DFT results

At the r2SCAN level, the Yb-Os compound YbOs2 (space group P63/mmc, no. 194) shows a bulk modulus of 217 GPa.
According to DD-RSH-CAM, H_i in ordered Mg0.5Zn0.5Se (space group I-42d, no. 122) has a transition level above valence band (+1/-1) of 2.33 eV and a transition level below conduction band (+1/-1) of 1.51 eV.
At the r²SCAN+rVV10 level, the (011) facet of metamunirite (sodium metavanadate) shows a surface energy of 0.60 J/m2.
According to PBEsol, CdHg5S5Se (space group P3m1, no. 156) has a lowest optical phonon at the zone centre (negative if imaginary) of 17.87 cm⁻¹.
According to r2SCAN, Zr5CrSb2 (space group I4/mcm) (remark: With all its spins parallel, the crystal lies 79 meV per spin above this order in r2SCAN, which is far less than in the model. So its spins don't follow the model, and none of these values can be relied on) has a mean spins within spheres (Cr) of 2.85 μB.
At the r2SCAN level, YFe4Si2 (space group Pnnm) shows a site moments (Y) of -0.11 μB and a site moments (Si) of -0.07 μB.
At the r²SCAN + SOC level, Cu2MgSe4Si (space group I-42m, no. 121) shows a undoped conductivity over relaxation time (a, 900 K) of 0.0040 ×10¹⁸ per Ω m s and a undoped conductivity over relaxation time (c, 900 K) of 0.0038 ×10¹⁸ per Ω m s.
At the r²SCAN+rVV10 level, CaSb2Te4 (space group R-3m, no. 166) shows a mean Bader charge (Ca) of 1.43 e, a mean Bader charge (Sb) of 0.67 e and a mean Bader charge (Te) of -0.70 e.
At the r2SCAN level, NiGe(212)/Ge(001) interface with Se substituted for Ge (1.55×10¹⁴ cm⁻²) (remark: the contact is strongly strained; the reference site may not be converged; an idealized interface; this method failed its lab check) shows a segregation energy (from the interior of Ge) of -1.69 eV, a segregation energy (from the interior of NiGe) of -0.65 eV and a partition energy (inside NiGe less inside Ge) of -1.05 eV.
According to r²SCAN+rVV10, C15H12ClF2N3O3 (space group P-1) has a mean Bader charge (C) of 0.54 e, a mean Bader charge (H) of 0.07 e, a mean Bader charge (O) of -1.19 e, a mean Bader charge (N) of -1.29 e, a mean Bader charge (Cl) of -0.19 e and a mean Bader charge (F) of -0.67 e.
At the PET-OMat-S (machine-learned potential) level, the Mn-Fe-Co-Ni compound MnFe2Co4Ni2 (space group P3m1, no. 156) shows an elastic constant C44 of 61.38 GPa, a Poisson's ratio (Hill average) of 0.282, a longitudinal speed of sound in a polycrystal of 5.386 km/s, a transverse speed of sound in a polycrystal of 2.965 km/s and an elastic Debye temperature of 442.5 K.
At the r²SCAN+U level, kutnahorite (C2CaMnO6) (calculated at 600 K) shows a frequency below which heat is carried (50%) of 77 cm-1 and a frequency below which heat is carried (90%) of 219 cm-1.
At the r2SCAN level, lanthanum nickel platinum germanide (La2NiPt3Ge4) (space group P-4m2, no. 115) shows a colour CIELAB (L*) of 72, a colour CIELAB (a*) of 3, a colour CIELAB (b*) of 1 and a colour CIELAB (C*) of 3.
At the r2SCAN level, the La-Ni-Ir-Ga compound La2NiIr4Ga3 (space group P-4m2, no. 115) shows a sizes of spin moments (with spin-orbit coupling, Ni) of 0.74 μB and a net spin moment (with spin-orbit coupling) of 1.03 μB per formula unit.
According to r²SCAN with HSE06 band edges, crystalline WZn deposited on a-Al2O3, with 2 O/nm² at the interface (remark: a learned potential made the glass; doubtful) has a hole barrier of 3.789 eV.
According to r2SCAN, CMnMoSi2Y2 (space group Cm, no. 8) has a shear modulus of 71.6 GPa, a Young's modulus of 179 GPa, a Poisson ratio of 0.25, a density of 5.55 g/cm³, a hydrostatic bulk modulus of 117 GPa and a universal anisotropy index of 0.67.